Simulation summary

CaCdO2 [Pnma] / DFT (r2SCAN) / cell volume V 218.4 Å³ / number of atoms in the cell 16
Mg2GaSn [I4/mmm, no. 139] / DFT-LDA / cell volume V (8 atoms) 163.6 Å³